| formula | symmetry | case | functional | result |
|---|---|---|---|---|
| Cu2MgGeTe4 | I-42m | Zn on Cu's site | r²SCAN+rVV10 with HSE06 band edges | charge-state transition level (0/+) referenced to the VBM 0.85 eV; charge-state transition level (0/+) under the CBM 0.03 eV |
| wurtzite ZnO | P63mc | As on Zn's site | DFT-HSE06 | charge-state transition level (+/3+) referenced to the VBM 1.76 eV; charge-state transition level (+/3+) under the CBM 0.77 eV |